{"compound": "Mo6S8Sb", "space_group": "#148", "method": "r2SCAN", "hull distance [meV/atom]": 88, "E_coh [eV atom⁻¹]": 4.70, "DOS at E_F [per eV per atom]": 0.46, "band-structure Sommerfeld coefficient γ_band [mJ/(mol K²)]": 16.1, "calculated density [g/cm3]": 5.72, "formation enthalpy with spin-orbit coupling [eV atom⁻¹]": -0.699}
{"compound": "FeCo7", "space_group": "P4/mmm", "method": "r2SCAN", "hull distance [meV/atom]": 45, "E_coh [eV atom⁻¹]": 4.73, "DOS at E_F [per eV per atom]": 0.54, "band-structure Sommerfeld coefficient γ_band [mJ/(mol K²)]": 10.16, "calculated density [g/cm3]": 8.88}
{"compound": "Co3SiY2", "space_group": "#166", "method": "r2SCAN", "hull distance [meV/atom]": 119, "E_coh [eV atom⁻¹]": 4.82, "DOS at E_F [per eV per atom]": 0.43, "band-structure Sommerfeld coefficient γ_band [mJ/(mol K²)]": 6.12, "calculated density [g/cm3]": 6.78}
{"compound": "HfSnV", "space_group": "#129", "method": "r2SCAN", "hull distance [meV/atom]": 78, "E_coh [eV atom⁻¹]": 5.04, "DOS at E_F [per eV per atom]": 0.48, "band-structure Sommerfeld coefficient γ_band [mJ/(mol K²)]": 3.36, "calculated density [g/cm3]": 9.89, "formation enthalpy with spin-orbit coupling [eV atom⁻¹]": -0.276}
{"compound": "InRhZn2", "space_group": "#139", "method": "r2SCAN", "hull distance [meV/atom]": 100, "E_coh [eV atom⁻¹]": 2.98, "DOS at E_F [per eV per atom]": 0.27, "band-structure Sommerfeld coefficient γ_band [mJ/(mol K²)]": 2.52, "calculated density [g/cm3]": 9.40}
{"compound": "MgPY2", "space_group": "#166", "method": "r2SCAN+rVV10", "hull distance [meV/atom]": 126, "E_coh [eV atom⁻¹]": 4.38, "DOS at E_F [per eV per atom]": 0.59, "band-structure Sommerfeld coefficient γ_band [mJ/(mol K²)]": 5.56, "calculated density [g/cm3]": 3.56}
{"compound": "YNi2Ga3", "space_group": "Cmcm", "method": "r2SCAN", "hull distance [meV/atom]": 25, "E_coh [eV atom⁻¹]": 4.24, "DOS at E_F [per eV per atom]": 0.45, "band-structure Sommerfeld coefficient γ_band [mJ/(mol K²)]": 6.42, "calculated density [g/cm3]": 7.31}
{"compound": "AgMo6S4Se4", "space_group": "#1", "method": "r2SCAN", "hull distance [meV/atom]": 45, "E_coh [eV atom⁻¹]": 4.55, "DOS at E_F [per eV per atom]": 0.55, "band-structure Sommerfeld coefficient γ_band [mJ/(mol K²)]": 19.4, "calculated density [g/cm3]": 6.29}
{"compound": "dibarium nitride (Ba2N)", "space_group": "#164", "method": "r2SCAN+rVV10", "hull distance [meV/atom]": 0.0, "E_coh [eV atom⁻¹]": 3.72, "DOS at E_F [per eV per atom]": 0.60, "band-structure Sommerfeld coefficient γ_band [mJ/(mol K²)]": 4.23, "calculated density [g/cm3]": 4.62}
{"compound": "Al7Ni3", "space_group": "#229", "method": "r2SCAN", "hull distance [meV/atom]": 34, "E_coh [eV atom⁻¹]": 4.36, "DOS at E_F [per eV per atom]": 0.26, "band-structure Sommerfeld coefficient γ_band [mJ/(mol K²)]": 6.0, "calculated density [g/cm3]": 4.22}
{"compound": "ScAl8", "space_group": "I4/mmm", "method": "r2SCAN", "hull distance [meV/atom]": 100, "E_coh [eV atom⁻¹]": 3.75, "DOS at E_F [per eV per atom]": 0.43, "band-structure Sommerfeld coefficient γ_band [mJ/(mol K²)]": 9.18, "calculated density [g/cm3]": 2.88}
{"compound": "BPd2Pt4Y2", "space_group": "#139", "method": "r2SCAN", "hull distance [meV/atom]": 0.0, "E_coh [eV atom⁻¹]": 6.06, "DOS at E_F [per eV per atom]": 0.45, "band-structure Sommerfeld coefficient γ_band [mJ/(mol K²)]": 9.54, "calculated density [g/cm3]": 13.41, "formation enthalpy with spin-orbit coupling [eV atom⁻¹]": -0.992}
{"compound": "Zr3Au2Zn4", "space_group": "C2/m", "method": "r2SCAN", "hull distance [meV/atom]": 29, "E_coh [eV atom⁻¹]": 3.76, "DOS at E_F [per eV per atom]": 0.57, "band-structure Sommerfeld coefficient γ_band [mJ/(mol K²)]": 12.15, "calculated density [g/cm3]": 9.86, "formation enthalpy with spin-orbit coupling [eV atom⁻¹]": -0.475}
{"compound": "Al2CNb4", "space_group": "#227", "method": "r2SCAN", "hull distance [meV/atom]": 67, "E_coh [eV atom⁻¹]": 6.22, "DOS at E_F [per eV per atom]": 0.29, "band-structure Sommerfeld coefficient γ_band [mJ/(mol K²)]": 4.76, "calculated density [g/cm3]": 6.76}
{"compound": "Au6Ba12N", "space_group": "#148", "method": "r2SCAN", "hull distance [meV/atom]": 23, "E_coh [eV atom⁻¹]": 3.21, "DOS at E_F [per eV per atom]": 0.66, "band-structure Sommerfeld coefficient γ_band [mJ/(mol K²)]": 29.6, "calculated density [g/cm3]": 6.05, "formation enthalpy with spin-orbit coupling [eV atom⁻¹]": -0.593}
{"compound": "AsPSc4Te2", "space_group": "#10", "method": "r2SCAN", "hull distance [meV/atom]": 38, "E_coh [eV atom⁻¹]": 4.91, "DOS at E_F [per eV per atom]": 0.46, "band-structure Sommerfeld coefficient γ_band [mJ/(mol K²)]": 8.72, "calculated density [g/cm3]": 5.01, "formation enthalpy with spin-orbit coupling [eV atom⁻¹]": -1.539}